We ran r²SCAN+rVV10 on ML HfS₂ supported on graphite and found that its ideal work of separation (unrelaxed) is 0.305 J/m2, its height of the monolayer above the substrate surface is 3.368 angstrom, its WF of the contact is 4.335 eV and its change in E_vac after adding the 2D layer is 0.796 eV.